DFT results

## Hf2ON2 (space group P1, no. 1)
r2SCAN results
conduction-band effective mass at 20° from [10−1]: 0.71 m0
m_n* at 16° to the bc-plane normal: 0.76 m0
electron effective mass m_e* (13° off the b-axis): 0.79 m0